Simulation summary

We ran HSE06, as a correction to r²SCAN+rVV10 on the (0001) surface of trigonal CdPtW$_3$Se$_{12}$ (space group P312) (remark: the crystal distorts in a learned potential) and found that its surface IP (HSE06, most stable facet) is 5.74 eV and its surface HSE06 electron affinity is 4.67 eV. When the (1 0 1) surface of tetragonal actinium oxide (space group P4$_2$/nmc) is calculated with HSE06, as a correction to r²SCAN, the surface IP (HSE06, most stable facet) is 5.46 eV and the surface HSE06 electron affinity is 1.80 eV.